Simulation summary

r2SCAN+rVV10 run on monoclinic YCCl [No. 12] finished: barrier to sliding = 0.99 meV/Å²